{"formula": "Al2SiTe", "sg": "I-42d", "case": "temperature: 600, carriers: electrons, doping: 19", "xc": "DFT-r2SCAN", "AMSET n-type PF_best/PF_worst at 600 K and the optimal doping for the best axis": 2.2, "zT_max (n-type, 600 K, assumed κ_lat)": 0.97, "deformation potential Ξ of the conduction band [eV]": 2.3, "high-frequency dielectric constant ε∞ used in the AMSET calculation": 9.7}